DFT results

At the an estimate of the branch point (r2SCAN+rVV10) level, In3ClF2 in P4/nmm shows a charge neutrality level (CNL) measured from the top of the valence band of -0.41 eV.